DFT results

Calculations on Cs4CrSiBr12 (R-3m) with MACE-MPA-0 (machine-learned potential) yield a unit cell volume (hexagonal axes) of 2027 Å³ and a number of atoms in the cell of 54.